Calculated properties

Within r²SCAN+D4, monoclinic gold monoselenide (C2/m, no. 12) is found to have a formation enthalpy of -0.11 eV per atom. Measurements on AuSe (C2/m) find a formation enthalpy of -1.9 kcal/mol (α, 298 K).
cubic ordered Hf₀.₇₅Ti₀.₂₅N (Pm3̄m, no. 221) was studied in vdW-DF-cx, where its formation enthalpy equals -1.98 eV per atom.
Lu2OSe2 (P21/m) was studied in r²SCAN+rVV10, where its formation enthalpy equals -2.72 eV per atom.
Within r2SCAN, rhombohedral Na₅CN₂ (R3̄m, no. 166) is found to have a formation enthalpy of -0.26 eV per atom.
rhombohedral PtGeI₆ (R3̄, no. 148) was studied in rev-vdW-DF2, where its formation enthalpy equals -0.17 eV per atom.
Within r²SCAN+rVV10, orthorhombic MoTaTe₄ (Pmma, no. 51) is found to have a formation enthalpy of -0.35 eV per atom.
trigonal Ru₃SiP (P3m1, no. 156) was studied in r2SCAN, where its formation enthalpy equals -0.42 eV per atom.
Within r²SCAN+U, rhombohedral VCrLuO₇ (R3, no. 146) is found to have a formation enthalpy of -2.49 eV per atom.